With r2SCAN+rVV10, we obtain for rhombohedral NiTiO3(0001) on top of trigonal MgBr2(0001) a work of separation of 0.316 J/m², a shortest distance across of 2.90 Å and an interface dipole of 0.414 eV.
With r2SCAN+rVV10, we obtain for I-42d CuAlS2(110) on Pm-3m Rb3AuO(110) a work of separation of 0.378 J/m² and a shortest distance across of 3.37 Å.
With r2SCAN+rVV10, we obtain for Pnnm In4Se3(010) on I-4 ZnAl2Te4(100), fit 2 a work of separation of 0.569 J/m², a shortest distance across of 2.45 Å and an interface dipole of -0.339 eV.
Calculations on rhombohedral LaSb5O12(10-11) on top of trigonal SrZn2P2(0001) with r2SCAN+rVV10 yield a work of separation of 0.74 J/m², a shortest distance across of 1.72 Å and an interface dipole of 0.43 eV.
Calculations on cubic Ca(110) on top of α-V3S(110) with r2SCAN+rVV10 yield a work of separation of 1.70 J/m², a shortest distance across of 2.71 Å and a contact potential of -0.712 eV.
Calculations on Fd-3m Y2Ti2O7(110) on P4mm BaTiO3(110) with r2SCAN+rVV10 yield a work of separation of 1.30 J/m², a shortest distance across of 1.77 Å and an interface dipole of -0.0646 eV.
Calculations on C2/m TaSb2(20-1) on Ia-3 Dy2O3(110) with r2SCAN+rVV10 (remark: this method failed a lab check: work of separation) yield a work of separation of 0.73 J/m².
Calculations on columbite MgNb2O6(100) on top of 1:2 ordered perovskite Ba3MgNb2O9(0001) with r2SCAN+rVV10 yield a work of separation of 2.36 J/m², a shortest distance across of 2.00 Å and an interface dipole of 0.69 eV.